DFT results

Q: What does GGA-PBEsol give for Rb2In2PbSn (P4mm) (remark: without LO-TO splitting)?
A: The ω_max(Γ) is 135 cm⁻¹.

Q: What does GGA-PBEsol give for Zn7S3Te4 (Imm2) (remark: without LO-TO splitting)?
A: The ω_max(Γ) is 322 cm⁻¹.

Task: estimate the r2SCAN+rVV10 result for C8H12S2 (Cmce) (remark: without LO-TO splitting).
Answer: ω_max(Γ) 3160 cm⁻¹

Q: What does GGA-PBEsol give for Al2GaB2P5 (Cm) (remark: without LO-TO splitting)?
A: The ω_max(Γ) is 686 cm⁻¹.

Task: estimate the SevenNet-l3i5 (machine-learned potential) result for Sr2MoCdO6 (Fm-3m) (remark: without LO-TO splitting).
Answer: ω_max(Γ) 813 cm⁻¹

Q: What does r²SCAN give for Cs2KNaOI2 (Immm) (+2.4% biaxial strain in the (001) plane) (remark: without LO-TO splitting)?
A: The ω_max(Γ) is 282 cm⁻¹.

Q: What does r2SCAN+rVV10 give for LiBaSb (P63/mmc) (remark: without LO-TO splitting)?
A: The ω_max(Γ) is 332 cm⁻¹.

Q: What does HSE give for KIF2 (P6_3/mmc) (remark: without LO-TO splitting)?
A: The ω_max(Γ) is 476 cm⁻¹.